Computed values

DFT (r2SCAN) gives Ca3 Ir2 La1 (C2/m) a states at the Fermi level per eV per atom of its element (Ca 3d) of 0.32, a states at the Fermi level per eV per atom of its element (La 5d) of 0.52, a states at the Fermi level per eV per atom of its element (La 4f) of 0.059 and a states at the Fermi level per eV per atom of its element (Ir 5d) of 0.29.

r²SCAN+U+rVV10 predicts that MnH2P3O10·2H2O (P2/c) has a nearest neighbours (H–O) of 0.97 Å, a nearest neighbours (P–O) of 1.49 Å and a nearest neighbours (Mn–O) of 1.91 Å.

DFT-PBEsol predicts that AcZn2PAs3N (Cm) (remark: doubtful: the gap is so narrow that the bands may be inverted) has an electron effective mass of 0.48 electron masses.

DFT (r2SCAN) predicts that the (110) surface of Mo1 Zn3 (Pm-3m) has a work function of 4.33 eV.

r²SCAN+rVV10 gives single-layer WSe2 in contact with Zr(10-10) (remark: the sheet didn't stay whole) a unrelaxed work of separation of 1.84 J/m², a spacing of 2.26 Å, a work function of the contact of 3.82 eV and a change of vacuum level on adding the sheet of 0.465 eV.

hybrid DFT (HSE06) predicts that Ga1 Ge2 Mn2 Zn1 (Cmcm) has a density of states within about 0.4 eV of the Fermi level of 0.254 states/eV per atom, a spin polarisation near the Fermi level of -3.16 % and a largest spin moment on one atom of 4.220 μB.

DFT (r2SCAN) gives B2 Ca1 La1 Ni6 Pd2 (P6/mmm) a mean Bader basin volume (Ca) of 13.0 Å³, a mean Bader basin volume (La) of 18.7 Å³, a mean Bader basin volume (Ni) of 12.8 Å³, a mean Bader basin volume (Pd) of 19.0 Å³ and a mean Bader basin volume (B) of 7.7 Å³.

DFT (r2SCAN) gives Ba2 Ga1 Ge3 (Fmmm) an electrons per atom (filled shells, Ge 4s) of 1.4, a band centre from the Fermi level (filled shells, Ge 4s) of -8.77 eV, an electrons per atom (filled shells, Ge 4p) of 3.2 and a band centre from the Fermi level (filled shells, Ge 4p) of -2.92 eV.

DFT (r2SCAN) gives Mn1 Ni12 Zn3 (P4/mmm) a states at the Fermi level of 0.68 per eV per atom.

DFT (r2SCAN) predicts that B7 V1 Y3 (Cmcm) has a bulk modulus of 166 GPa.

r²SCAN with HSE06 band edges predicts that Co on Mg's site in MgHgSi2P4 (I-4) (in the growth that favours it most) has a formation energy with Fermi level at valence band top (charge -3) of 8.31 eV.

r²SCAN+rVV10 gives a film of Re(0001) (P63/mmc) on CaS(100) (Fm-3m), lattice match 2 (remark: this method failed a lab check: work of separation) a work of separation of 1.32 J/m².

DFT (r2SCAN) predicts that NpSiH (Cmcm) has a states at the Fermi level per eV per atom of its element (Np 6d) of 0.18, a states at the Fermi level per eV per atom of its element (Np 5f) of 0.34, a states at the Fermi level per eV per atom of its element (Si 3p) of 0.095 and a states at the Fermi level per eV per atom of its element (H 1s) of 0.009.

DFT (r2SCAN) gives Sc3Zr4Ti (Pmm2) a bulk modulus of 78 GPa.

r²SCAN shifted to the HSE06 gap predicts that Ba3Pd2ThO9 (P-3m1) has a refractive index at long wavelengths of 2.66, an electronic permittivity of 7.09, a refractive index at 589 nm of 3.08, a birefringence at long wavelengths of 0.010, a birefringence at 589 nm of 0.110 and an onset of direct absorption at 1 per μm of 1.83 eV.

r²SCAN+U ΔSCF, scaled to measurement predicts that BaMg3GeN4 (P-1) has an estimated energy of Ce³⁺'s lowest 4f-5d absorption of 2.39 eV.

DFT (r2SCAN) gives La2 Mg1 O6 Si1 (R-3) (300 K) a lattice thermal conductivity within one 100 nm grain (a) of 4.4 W/(m K), a lattice thermal conductivity within one 100 nm grain (b) of 4.4 W/(m K) and a lattice thermal conductivity within one 100 nm grain (c) of 5.1 W/(m K).

DFT (r2SCAN) predicts that Ga1 Ru3 Y2 (R-3m) has a field gradient Vzz (Y) of -1.24 ×10²¹ V/m², a field gradient's asymmetry (Y) of 0.00, a field gradient Vzz (Ru) of -6.11 ×10²¹ V/m², a field gradient's asymmetry (Ru) of 0.92, a quadrupole coupling size (Ru) of 68.0 MHz and a highest NQR line (Ru) of 18.2 MHz.

DFT (r2SCAN) predicts that the (001) surface of S1 Sc6 Se2 (P21/c) (terminated by Sc over Sc and S and, on the other side, terminated by Se over Sc) has a mean surface energy of 1.09 J/m² and a mean tensile surface stress averaged over directions of 0.8 N/m.

DFT (LDA) predicts that AuAlSnSe4 (I-4) has an electron effective mass of 0.07 electron masses.

r²SCAN+SOC predicts that Al1 In1 S2 (C2/c) has a valence spin splitting of 0.00 meV, a valence spin splitting coefficient α of 0.00 eV Å, a conduction spin splitting of 0.00 meV and a conduction spin splitting coefficient α of 0.00 eV Å.

r²SCAN+D3(BJ) gives I1 K1 O6 Sr2 (R-3) a hole mass (harmonic mean over directions) of 2.696 m_e.

r²SCAN+rVV10 gives Cl2 Zr1 (R3m) a layer thickness between outermost nuclei of 3.43 Å, a layer strain when freed of 0.0 %, a layer spacing in the crystal of 6.46 Å and a shortest contact between layers of 3.61 Å.

DFT (r2SCAN) gives Ir1 Zr4 (I4/m) a shear modulus of 46.6 GPa, a Young's modulus of 123 GPa, a Poisson ratio of 0.32, a density of 8.88 g/cm³, a hydrostatic bulk modulus of 115 GPa and a universal anisotropy index of 0.44.

r²SCAN+rVV10 gives I4 In1 Sb1 (C2/m) a nearest neighbours (Sb–I) of 3.01 Å and a nearest neighbours (In–I) of 3.44 Å.

DFT-PBEsol gives Cd substituting for P in Mg2PN3 (Cmc21) (12.5% Cd) a net spin moment of the cell of 3 μB and a largest spin moment on one atom of 0.591 μB.

DFT (r2SCAN) predicts that Sn3 Zr5 (P63/mcm) has a magnetic moment of 0.00 μB per atom.

DFT (r2SCAN) predicts that Sr5ZnGa6S15 (Ama2) has an energy above hull of 28 meV/atom, a cohesive energy of 4.14 eV/atom and a density of 3.65 g/cm³.

DFT (r2SCAN) predicts that Cr1 Zn12 (I4/mmm) has an interband ε2 (0.5 eV) of 103, an interband ε2 (0.75 eV) of 71, an interband ε2 (1 eV) of 62, an interband ε2 (1.25 eV) of 43, an interband ε2 (1.5 eV) of 40 and an interband ε2 (2 eV) of 36.

r²SCAN+rVV10 gives Co1 Pt1 Se4 (C2/m) an interband ε2 (3 eV) of 13 and an interband ε2 (5 eV) of 5.5.

DFT (r2SCAN) gives B6 Ca1 V2 (Immm) a plasma frequency of 3.73 eV, a rms Fermi velocity of 3.95 ×10⁵ m/s, a resistivity times mean free path of 15.3 ×10⁻¹⁶ Ω m², a lowest plasma frequency of 3.62 eV, a highest plasma frequency of 3.93 eV and a resistivity times mean free path along best axis of 14.4 ×10⁻¹⁶ Ω m².

DFT (r2SCAN) gives Cs1 O6 Sb1 Te1 (Imma) a distance to the next valence band of 0.00 eV.